Simulation summary

GGA-PBEsol run on Ga3NPAs (space group Cm, No. 8) finished: volume of the unit cell (Z = 4) = 419.8 Å³, volume per atom = 17.49 Å³
GGA-PBEsol run on K6Au2Se3S (space group R3, No. 146) finished: volume of the unit cell (hexagonal axes, 36 atoms) = 1198 Å³
HSE06 hybrid DFT run on Li2SrTiO4 (space group I-42m, No. 121) finished: volume of the unit cell = 192.9 Å³, number of atoms in the cell = 16
r2SCAN meta-GGA run on MgZn4S5 (space group I-4, No. 82) finished: volume of the unit cell = 403.4 Å³, number of atoms in the cell = 20, volume per atom = 20.17 Å³
r2SCAN meta-GGA run on Pd2F5 (space group C2221, No. 20) finished: volume of the unit cell (28 atoms) = 367.1 Å³
DFT-LDA run on HfTiC2 (space group R-3m, No. 166) finished: volume of the unit cell (hexagonal axes) = 130.5 Å³, number of formula units Z = 3
r2SCAN meta-GGA run on Rh5Pt2 (space group I4/mmm, No. 139) finished: volume of the unit cell (Z = 2) = 198.4 Å³
GGA-PBE run on FeInGaO4 (space group R3m, No. 160) (remark: not the ground state) finished: volume of the unit cell (hexagonal axes) = 257.3 Å³, number of atoms in the cell = 21, volume per atom = 12.25 Å³
HSE06 hybrid DFT run on Cs6GaBAs4 (space group C2) finished: volume of the unit cell = 1036 Å³, number of formula units Z = 2
GGA-PBEsol run on MoNiP2 (space group P-3m1, No. 164) finished: volume of the unit cell (4 atoms) = 52.48 Å³, volume per atom = 13.12 Å³
r2SCAN+rVV10 run on CsRb2TcBr8 (space group P2/m, No. 10) finished: volume of the unit cell (Z = 1) = 400.6 Å³, volume per atom = 33.38 Å³
r2SCAN meta-GGA run on mu-Nb7Co6 finished: volume of the unit cell (hexagonal axes, Z = 3) = 560.4 Å³
GGA-PBEsol run on Cd8SO4SeTe2 (space group Pm, No. 6) finished: volume of the unit cell = 352.7 Å³, number of formula units Z = 1
PET-MAD-S 1.6+D3(BJ) (machine-learned potential) run on AlBNSb (space group P-6m2, No. 187) finished: volume of the unit cell = 73.22 Å³, number of atoms in the cell = 4
r2SCAN+SOC run on MgTi2Pt4Zn (space group R-3m, No. 166) finished: volume of the unit cell (hexagonal axes) = 365.9 Å³, number of formula units Z = 3
PET-MAD-S 1.6 (machine-learned potential) run on InBNP (space group Cm, No. 8) finished: volume of the unit cell = 215.7 Å³, number of atoms in the cell = 16, volume per atom = 13.48 Å³